Calculated properties

When monoclinic Pt2GeO6 [C2/m, No. 12] is calculated with r2SCAN+rVV10, the elastic stiffness constant C46 is 66.2 GPa.
When K2Sb4S7 [C2/c] is calculated with r2SCAN+rVV10, the elastic stiffness constant C46 is -1.4 GPa.
When tetragonal Ta4GaSi [P4/mcc, No. 124] is calculated with DFT-r2SCAN, the elastic stiffness constant C11 is 345 GPa, the elastic stiffness constant C12 is 163 GPa, the elastic stiffness constant C13 is 137 GPa, the elastic stiffness constant C33 is 359 GPa, the elastic stiffness constant C44 is 156 GPa and the elastic stiffness constant C66 is 137 GPa.
When TaWMo6 [P4/mmm] is calculated with DFT-r2SCAN, the elastic stiffness constant C11 is 431 GPa, the elastic stiffness constant C12 is 219 GPa, the elastic stiffness constant C13 is 162 GPa, the elastic stiffness constant C33 is 485 GPa, the elastic stiffness constant C44 is 106 GPa and the elastic stiffness constant C66 is 162 GPa.
We ran DFT-r2SCAN on triclinic BaSbF7 [P-1, No. 2] and found that its elastic stiffness constant C24 is -5.4 GPa, its elastic stiffness constant C25 is 0.3 GPa, its elastic stiffness constant C26 is 2.6 GPa, its elastic stiffness constant C34 is -1.6 GPa, its elastic stiffness constant C35 is -1.8 GPa and its elastic stiffness constant C36 is 1.1 GPa.
When NaGe2N3 [Cmc21] is calculated with DFT-r2SCAN, the elastic stiffness constant C11 is 307 GPa, the elastic stiffness constant C12 is 112 GPa, the elastic stiffness constant C13 is 70.3 GPa, the elastic stiffness constant C22 is 265 GPa, the elastic stiffness constant C23 is 74.6 GPa and the elastic stiffness constant C33 is 292 GPa.
We ran DFT-r2SCAN on tetragonal MnPt6Sb [P4/mmm, No. 123] and found that its elastic stiffness constant C11 is 298 GPa, its elastic stiffness constant C12 is 183 GPa, its elastic stiffness constant C13 is 180 GPa, its elastic stiffness constant C33 is 280 GPa, its elastic stiffness constant C44 is 69.1 GPa and its elastic stiffness constant C66 is 84.8 GPa.
When TiNbSbO6 [P-1] is calculated with DFT-r2SCAN, the elastic stiffness constant C44 is 64.4 GPa, the elastic stiffness constant C55 is 65.1 GPa, the elastic stiffness constant C66 is 64.2 GPa, the elastic stiffness constant C14 is -1.1 GPa, the elastic stiffness constant C15 is 2.5 GPa and the elastic stiffness constant C16 is 0.6 GPa.
We ran DFT-r2SCAN on rhombohedral MgFe3C [R-3m, No. 166] and found that its elastic stiffness constant C11 is 271 GPa, its elastic stiffness constant C12 is 80.5 GPa, its elastic stiffness constant C13 is 82.4 GPa, its elastic stiffness constant C33 is 226 GPa, its elastic stiffness constant C44 is 91.6 GPa and its elastic stiffness constant C14 is 19.0 GPa.
When C18H12CoN2S2 [P21/c] is calculated with r2SCAN+rVV10, the elastic stiffness constant C46 is 1.7 GPa.
When monoclinic LaRuO4F [C2/m, No. 12] is calculated with DFT-r2SCAN, the elastic stiffness constant C46 is 1.0 GPa.
When monoclinic CeAg3F7 [Cm, No. 8] is calculated with DFT-r2SCAN, the elastic stiffness constant C46 is -2.4 GPa.